DFT results

According to PBEsol+DMFT, Co3Ru (P-6m2, #187) has a largest persistent d-electron local moment in the paramagnet of 0.729 Bohr magnetons, a largest unscreened (instantaneous) d-shell local moment of 1.613 Bohr magnetons and a quasiparticle mass enhancement factor m*/mb of 1.916.